LaPtGe2Si [No. 107]; OFR2; unit cell volume 192.8 Å³; number of atoms in the cell 10
BaAg2Al2 [No. 129]; DFT (PBEsol); cell volume 228.3 Å³; number of formula units Z 2